Computed values

tetragonal Ag3Pt2 [I4/mmm] was studied in HSEsol, where its unit cell volume equals 158.2 Å³ and its number of atoms in the cell equals 10.